compound	space group	case	functional	result
KB₅O₇(OH)₂	P2₁/c	-	r2SCAN meta-GGA	electrons per atom (filled shells, K 3p) 6.0; band centre from the valence band top (filled shells, K 3p) -10.57 eV; electrons per atom (filled shells, H 1s) 0.4; band centre from the valence band top (filled shells, H 1s) -6.53 eV; electrons per atom (filled shells, B 2p) 1.1; band centre from the valence band top (filled shells, B 2p) -4.66 eV
Fe₅Sn	P3̄m1	-1.5% biaxial strain in the (0001) plane	DFT (PBEsol)	calculated band gap 0.0 eV